DFT results

DFT (r2SCAN) predicts that NiPdHg4 (space group P4/mmm) has a density of 12.87 g/cm³, an energy above competing phases of 56 meV/atom, a cohesive energy of 1.82 eV/atom and a states at Fermi level of 0.51 per eV per atom. spin-polarised G0W0@HSE06 (with PBE+U's spin-orbit coupling added) predicts that orthorhombic Mn2BaO3 (space group Immm) has a splitting of the conduction edge between the spins by G0W0 from HSE06 with spin-orbit coupling of 0.00 eV, a band gap by G0W0 from HSE06 with spin-orbit coupling of 3.27 eV and a margin from the conduction edge up to the lowest empty d level by G0W0 from HSE06 with spin-orbit coupling of 1.64 eV. DFT-PBEsol gives the (0001) rhombohedral Ag surface (space group R-3m) (21.3 Å thick) a density of states within about 0.2 eV of the Fermi level of 0.294 states/eV per atom. r²SCAN+rVV10 gives tetragonal Al2CdSiAs4 (space group I-42m) a calculated band gap of 1.77 eV.